Simulation summary

Crystal  Space group  Case  Functional  Remark  Result
LaV$_{3}$O$_{9}$  P2$_{1}$/m, no. 11  Cr$_{\mathrm{V}}$, site 4f at 0.44 0.57 0.3  r²SCAN with HSE06 band edges  -  unpaired electrons (charge +1) 0.00; unpaired electrons (charge 0) 1; unpaired electrons (charge -1) 2
C13H11ClCuN3  Cmc21  O on Cl's site  r²SCAN+rVV10 with HSE06 band edges  further charges may be stable  unpaired electrons (charge 0) 1; unpaired electrons (charge -1) 0.00
InSiTe  R$\bar{3}$m, no. 166  v$_{\mathrm{Si}}$  r²SCAN+rVV10 with HSE06 band edges  further charges may be stable  unpaired electrons (charge -1) 1; unpaired electrons (charge -2) 0.00
2H-WSe$_{2}$  P6$_{3}$/mmc, no. 194  Al$_{\mathrm{i}}$  r²SCAN+rVV10 with HSE06 band edges  further charges may be stable  unpaired electrons (charge +2) 1; unpaired electrons (charge +1) 0.00
corundum-type In2O3  R-3c  Al on In's site  r²SCAN with HSE06 band edges  -  unpaired electrons (charge +1) 1; unpaired electrons (charge 0) 0.00
spinel ZnSc$_{2}$S$_{4}$  -  Sc$_{\mathrm{i}}$  r²SCAN with HSE06 band edges  further charges may be stable  unpaired electrons (charge +3) 0.00; unpaired electrons (charge +2) 1; unpaired electrons (charge +1) 0.00
C$_{20}$H$_{10}$F$_{2}$N$_{2}$O$_{2}$  P$\bar{1}$, no. 2  S$_{\mathrm{F}}$  r²SCAN+rVV10 with HSE06 band edges  -  unpaired electrons (charge 0) 1; unpaired electrons (charge -1) 0.00
Mg$_{2}$SiO$_{4}$  P$\bar{3}$m1, no. 164  Mg$_{\mathrm{Si}}$  r²SCAN with HSE06 band edges  further charges may be stable  unpaired electrons (charge 0) 2; unpaired electrons (charge -1) 1; unpaired electrons (charge -2) 0.00
columbite-type MgV2O6  Pbcn  Li on Mg's site  r²SCAN with HSE06 band edges  -  unpaired electrons (charge 0) 1; unpaired electrons (charge -1) 0.00
YAgSe2  P212121  Y on Ag's site  r²SCAN with HSE06 band edges  -  unpaired electrons (charge +2) 0.00; unpaired electrons (charge +1) 1; unpaired electrons (charge 0) 0.00
CaAl$_{2}$O(BO$_{3}$)$_{2}$  R$\bar{3}$c, no. 167  Al$_{\mathrm{Ca}}$  r²SCAN with HSE06 band edges  -  unpaired electrons (charge +1) 0.00; unpaired electrons (charge 0) 1; unpaired electrons (charge -1) 0.00
Li5TaO5  C2/m  Ti on Ta's site  r²SCAN with HSE06 band edges  -  unpaired electrons (charge +1) 0.00; unpaired electrons (charge 0) 1; unpaired electrons (charge -1) 0.00; unpaired electrons (charge -2) 1
YMo$_{2}$SbO$_{9}$  C2/c, no. 15  Cr$_{\mathrm{Mo}}$, site 8f at 0.25 0.19 0.7  r²SCAN with HSE06 band edges  further charges may be stable  unpaired electrons (charge 0) 0.00; unpaired electrons (charge -1) 1; unpaired electrons (charge -2) 2
Cu₂MgSiTe₃S  Cm, monoclinic  nitrogen substitutional on tellurium (N_Te), 4b site (0.13, 0.24, 0.74)  r²SCAN+rVV10 with HSE06 band edges  further charges may be stable  unpaired electrons (charge 0) 1; unpaired electrons (charge -1) 0.00
Cu$_{2}$ScInO$_{4}$  P$\bar{3}$m1, no. 164  H$_{\mathrm{i}}$  r²SCAN with HSE06 band edges  -  unpaired electrons (charge +1) 0.00; unpaired electrons (charge 0) 1
chalcostibite CuSbS2  Pnma  Cu on Sb's site  r²SCAN+rVV10 with HSE06 band edges  further charges may be stable  unpaired electrons (charge -1) 1; unpaired electrons (charge -2) 0.00; unpaired electrons (charge -4) 0.00